HSE12+SOC predicts that Hf2AgN [P63/mmc] has a conventional cell volume (8 atoms) of 129.5 Å³.
DFT-PBE predicts that ordered Ge0.5Si0.5O2 [C2] has a conventional cell volume of 402.2 Å³ and a number of atoms in the cell of 24.
DFT-PBEsol predicts that In3Ga2Al2Sb7 [R3m] has a conventional cell volume (hexagonal axes) of 1314 Å³, a number of formula units Z of 3 and a volume per atom of 31.29 Å³.
DFT-PBEsol gives IrFe2Ni [P4/mmm] a conventional cell volume (Z = 1) of 47.92 Å³.